silver tin gallium fluoride (AgSnGaF6) in P3 (-1.5% biaxial strain in the (0001) plane) was studied in BEEF-vdW, where its volume equals 15.6 Å^3/atom.
ReFeNi2 intermetallic in C2/m was studied in DFT (r2SCAN) (remark: the magnetic order is undecided), where its maximum local magnetic moment equals 3.27 μB, its net magnetization equals 1.00 T, its magnitude of the spin polarisation of the Fermi-level density of states equals 37 % and its energetic preference for ferromagnetism over the lowest-lying alternative ordering equals 0.0 meV per magnetic atom.
Within r2SCAN+U, perovskite FeMn2SbO6 (at 600 K) is found to have an ω at 50% κ_ph accumulation (100 nm grains) of 77 cm-1 and an ω at 90% κ_ph accumulation (100 nm grains) of 309 cm-1.
Mobile holes (h⁺) in magnesium molybdenum oxide (MgMoO4) in Cmcm was studied in HSE06+SOC, where its Seebeck coefficient α for a doping density of 1e+18/cm³ at 900 K equals 732 μV/K, its Seebeck coefficient α for a doping density of 1e+19/cm³ at 900 K equals 534 μV/K, its Seebeck coefficient α for a doping density of 1e+20/cm³ at 900 K equals 338 μV/K and its Seebeck coefficient α for a doping density of 1e+21/cm³ at 900 K equals 161 μV/K.
Al4Pt2Ir4NbTa5Sb2 in C222 was studied in DFT (r2SCAN), where its theoretical electronic band gap equals 0.30 eV.
C14H19N7 in P-1 was studied in r2SCAN+rVV10 shifted to the HSE06 gap, where its refractive index n at 41° from [010] (λ = 589 nm) equals 1.67, its refractive index at 589 nm in a direction 33° from the a axis equals 1.70 and its 589 nm refractive index for polarization 39° off the c-axis equals 1.72.
AuTeSe4 in C2/m was studied in r2SCAN+rVV10, where its unscreened Drude ħω_p equals 2.69 eV, its lowest bare plasma energy over all polarisations equals 2.05 eV, its lowest bulk plasmon energy equals 18.06 eV, its solar absorptivity of the opaque material equals 50 %, its visible light transmittance of a 10 nm film equals 20 % and its hyperbolic bandwidth equals 0.00 eV.
Be7O6S in R3 (temperature: 300) was studied in Boltzmann equation in the hybrid HSE06, where its orientationally averaged κ_ph at T = 300 K from the BTE with HSE06 force constants equals 65.52 W m-1 K-1, its smallest principal value of the lattice thermal conductivity tensor at 300 K (HSE06) equals 63.4 W m-1 K-1, its anisotropy factor κ_lat(max)/κ_lat(min) at T = 300 K from the BTE with the HSE06 hybrid functional equals 1.10, its average phonon broadening relative to mode frequency at 300 K from the BTE with the HSE06 hybrid functional equals 0.35 % and its ratio of coherences' conductivity κ_C to total lattice thermal conductivity at 300 K (Boltzmann equation, HSE06) equals 0.66 %.
SrGe2O5 in Pbam was studied in hybrid DFT (HSE06), where its theoretical direct band gap equals 4.24 eV.
Within DFT (r2SCAN), Mg4Ag2ZnGa2 intermetallic in P-1 is found to have an interband ε_2 at 0.5 eV of 102, an interband ε_2 at 0.75 eV of 76, an interband ε_2 at 1 eV of 58, an interband ε_2 at 1.25 eV of 49, an interband ε_2 at 1.5 eV of 42 and an interband ε_2 at 2 eV of 30.
A two-dimensional (2D) nanosheet of Sr2SeBr2 in R-3m (3 layers) was studied in r2SCAN+D3(BJ), where its cleavage energy E_cl equals 0.18 J m-2.
Li6NBr2Cl in I4/m was studied in DFT (r2SCAN), where its mean Bader atomic volume of lithium equals 3.8 Å³, its mean Bader atomic volume of nitrogen equals 28.1 Å³, its mean Bader atomic volume of bromine equals 40.8 Å³ and its mean Bader atomic volume of chlorine equals 33.4 Å³.
Within hybrid DFT (HSE06), barium gold arsenide (BaAu2As4) in Fddd is found to have a theoretical electronic band gap of 0.62 eV.
Within DFT (r2SCAN), Mg2ZrRh4Sn intermetallic in P4/mmm is found to have a theoretical SOC-corrected band gap of 0.00 eV.
zirconium platinum sulfide (ZrPtS4) in Cm was studied in HSE06+D3(BJ), where its lowest zone-centre optic mode frequency (negative when imaginary) equals 74.99 cm-1.
Within r2SCAN+U, rubidium chromium fluoride (RbCrF5) in Pmc2_1 is found to have a calculated density of 3.59 g/cc and an E_compound − E_competing phases of -25 meV/atom.